Formula & Space group & Functional & Remark & Result \\
\hline
magnesium zinc selenide (MgZn2Se3) & Cmc21 & HSEsol & - & magnetic moment 0.00 μB/formula unit \\
barium lutetium fluoride (BaLu2F8) & C2/m & DFT (r2SCAN) & - & total spin moment 0.00 μB per formula unit \\
tantalum manganese boride (TaMn2B4) & Immm & MS-B86bl & - & total magnetic moment 4.10 μB per formula unit \\
Heusler FeCo2In & Fm-3m & DFT (PBE) & - & net magnetic moment 5.19 μB/formula unit \\
Cs3SbTe3 & R3m & r2SCAN+rVV10 & - & magnetic moment per formula unit 0.00 μB \\
yttrium nickel silicide (YNi4Si2) & I4/mcm & DFT (r2SCAN) & - & magnetic moment per formula unit 0.00 μB \\
vanadium niobium oxide (VNbO4) & Cmmm & DFT (PBEsol) & other calculations of this phase find no net moment & total magnetic moment 1.81 μB per formula unit \\
gadolinium copper oxide (GdCuO3) & Pnma & DFT (r2SCAN) & - & magnetic moment 0.00 μB/formula unit \\
Ni3Ag & Pmm2 & DFT (PBEsol) & another spin order may be lower & magnetic moment per formula unit 1.61 μB \\
lanthanum gallium oxide (LaGa3O3) & P21 & DFT (r2SCAN) & - & total magnetic moment per formula unit 0.00 μB \\
CeNi2Ge2 & I4/mmm & DFT (r2SCAN) & - & total spin moment per formula unit 0.00 μB \\
MnCoGa & I4mm & hybrid DFT (HSE06) & - & magnetic moment 5.45 μB/formula unit \\
HfZr2Sn2N2 & R-3m & DFT (r2SCAN) & - & magnetic moment 0.00 μB/formula unit \\
Ag2NiVF7 & Imma & DFT (r2SCAN) & - & total spin moment per formula unit 0.00 μB \\
KCaP3O9 & P-6c2 & r2SCAN0 & - & magnetic moment 0.00 μB/formula unit \\
barium uranium nickel oxide (Ba2UNiO6) & Fm-3m & PBEsol+SOC & doubtful & total magnetic moment 0.00 μB/formula unit \\